Simulation summary

Within r2SCAN with HSE06's shift, amorphous Ge$_{19}$In$_{11}$Se$_{70}$ (remark: a learned potential made the glass) is found to have a refractive index at 1550 nm of 2.576.

Within r2SCAN with HSE06's shift, amorphous Ge44In11Se26Te19 (remark: a learned potential made the glass) is found to have a refractive index at 1550 nm of 4.466.

amorphous Ge$_{28}$Te$_{72}$ was studied in r2SCAN with HSE06's shift (remark: a learned potential made the glass), where its refractive index at 1550 nm equals 4.668.